Simulation summary

- RbTl3Cr2O8 [P21/m]: GLLB-SC calculated GLLB-SC direct–fundamental gap difference 0.16 eV